Formula	Space group	Method	Result
C10H12I4N2Pb	P21/c	r2SCAN shifted to the HSE06 gap + spin-orbit coupling	computed onset–gap separation (E_onset − E_gap) 0.00 eV; E_onset (direct absorption, α = 10/μm) 2.75 eV; direct absorption coefficient at 589 nm 1.5 per μm; photovoltaic efficiency limit of a 0.5 μm film from direct optical transitions 24.2 %
V3MgSr4O12	I4/mmm	r2SCAN+U shifted to the HSE06 gap	computed onset–gap separation (E_onset − E_gap) 0.54 eV; E_onset (direct absorption, α = 10/μm) 2.48 eV; direct absorption coefficient at 589 nm 0.18 per μm; photovoltaic efficiency limit of a 0.5 μm film from direct optical transitions 11.6 %
Sr5Sb2OS	P4/mmm	r2SCAN+rVV10 shifted to the HSE06 gap	computed onset–gap separation (E_onset − E_gap) 0.03 eV; E_onset (direct absorption, α = 10/μm) 2.48 eV; direct absorption coefficient at 589 nm 4.1 per μm; photovoltaic efficiency limit of a 0.5 μm film from direct optical transitions 28.7 %
AgPdC2O6	P-1	r2SCAN shifted to the HSE06 gap	computed onset–gap separation (E_onset − E_gap) 0.09 eV; E_onset (direct absorption, α = 10/μm) 2.09 eV; direct absorption coefficient at 589 nm 11 per μm; photovoltaic efficiency limit of a 0.5 μm film from direct optical transitions 23.2 %
Mn23FeO32	P-1	r2SCAN+U shifted to the HSE06 gap	computed onset–gap separation (E_onset − E_gap) 0.10 eV; E_onset (direct absorption, α = 10/μm) 3.35 eV; direct absorption coefficient at 589 nm 0.00 per μm; photovoltaic efficiency limit of a 0.5 μm film from direct optical transitions 9.1 %
ZrSc3Na3S8	R-3m	r2SCAN shifted to the HSE06 gap	computed onset–gap separation (E_onset − E_gap) 0.24 eV; E_onset (direct absorption, α = 10/μm) 3.30 eV; direct absorption coefficient at 589 nm 0.00 per μm; photovoltaic efficiency limit of a 0.5 μm film from direct optical transitions 9.5 %
TiPaCl6	C2/m	r2SCAN+U+rVV10 shifted to the HSE06 gap	computed onset–gap separation (E_onset − E_gap) 0.53 eV; E_onset (direct absorption, α = 10/μm) 2.90 eV; direct absorption coefficient at 589 nm 0.00 per μm; photovoltaic efficiency limit of a 0.5 μm film from direct optical transitions 7.0 %
UPbTl2Br8	P-1	r2SCAN+U shifted to the HSE06 gap	computed onset–gap separation (E_onset − E_gap) 0.38 eV; E_onset (direct absorption, α = 10/μm) 4.65 eV; direct absorption coefficient at 589 nm 0.00 per μm; photovoltaic efficiency limit of a 0.5 μm film from direct optical transitions 4.8 %
Ba2Sb2S5	Ima2	r2SCAN+rVV10 shifted to the HSE06 gap	computed onset–gap separation (E_onset − E_gap) 0.15 eV; E_onset (direct absorption, α = 10/μm) 2.15 eV; direct absorption coefficient at 589 nm 9.2 per μm; photovoltaic efficiency limit of a 0.5 μm film from direct optical transitions 27.5 %
Sr3LaTi2O8	P1	r2SCAN+U shifted to the HSE06 gap	computed onset–gap separation (E_onset − E_gap) 0.23 eV; E_onset (direct absorption, α = 10/μm) 1.74 eV; photovoltaic efficiency limit of a 0.5 μm film from direct optical transitions 23.2 %
CoSe	P-3m1	r2SCAN+rVV10 shifted to the HSE06 gap	computed onset–gap separation (E_onset − E_gap) 0.06 eV; E_onset (direct absorption, α = 10/μm) 2.16 eV; direct absorption coefficient at 589 nm 3.1 per μm; photovoltaic efficiency limit of a 0.5 μm film from direct optical transitions 21.4 %
CrNiMg14O16	Pmmm	r2SCAN+U shifted to the HSE06 gap	computed onset–gap separation (E_onset − E_gap) 0.06 eV; E_onset (direct absorption, α = 10/μm) 2.56 eV; direct absorption coefficient at 589 nm 0.00 per μm; photovoltaic efficiency limit of a 0.5 μm film from direct optical transitions 9.9 %
TcTlHBr6	P1	r2SCAN+rVV10 shifted to the HSE06 gap	computed onset–gap separation (E_onset − E_gap) 0.09 eV; E_onset (direct absorption, α = 10/μm) 2.69 eV; direct absorption coefficient at 589 nm 0.00 per μm; photovoltaic efficiency limit of a 0.5 μm film from direct optical transitions 15.0 %
SrRaP6	Cm	r2SCAN shifted to the HSE06 gap	computed onset–gap separation (E_onset − E_gap) 0.58 eV; E_onset (direct absorption, α = 10/μm) 2.22 eV; direct absorption coefficient at 589 nm 8.3 per μm; photovoltaic efficiency limit of a 0.5 μm film from direct optical transitions 14.6 %
C12H9Cl2CuN3S	Cc	r2SCAN+rVV10 shifted to the HSE06 gap	computed onset–gap separation (E_onset − E_gap) 0.08 eV; E_onset (direct absorption, α = 10/μm) 2.23 eV; direct absorption coefficient at 589 nm 6.6 per μm; photovoltaic efficiency limit of a 0.5 μm film from direct optical transitions 15.6 %
Th3AsN3	R-3	r2SCAN shifted to the HSE06 gap	computed onset–gap separation (E_onset − E_gap) 0.11 eV; E_onset (direct absorption, α = 10/μm) 2.55 eV; direct absorption coefficient at 589 nm 5.8 per μm; photovoltaic efficiency limit of a 0.5 μm film from direct optical transitions 27.1 %
Zn2NaCsP2	P-3m1	r2SCAN shifted to the HSE06 gap	computed onset–gap separation (E_onset − E_gap) 0.39 eV; E_onset (direct absorption, α = 10/μm) 2.55 eV; direct absorption coefficient at 589 nm 5.9 per μm; photovoltaic efficiency limit of a 0.5 μm film from direct optical transitions 20.7 %
GaLiPo2	I-42d	r2SCAN+rVV10 shifted to the HSE06 gap	computed onset–gap separation (E_onset − E_gap) 0.18 eV; E_onset (direct absorption, α = 10/μm) 2.19 eV; direct absorption coefficient at 589 nm 7.0 per μm; photovoltaic efficiency limit of a 0.5 μm film from direct optical transitions 28.5 %